* Hf5Si3 on Si(110), with segregated C: r2SCAN with HSE06 band edges (remark: this method failed its lab check) Schottky barrier to the conduction band 0.82 eV, Schottky barrier to the valence band 0.29 eV
* Cmcm NiB(110) on P-3m1 Er2O2Se(01-11): r2SCAN+rVV10 with HSE06 band edges (remark: this method failed a lab check: a barrier's change between two metals on one substrate; 4f levels left out) Schottky barrier to the conduction band 1.39 eV, Schottky barrier to the valence band 1.59 eV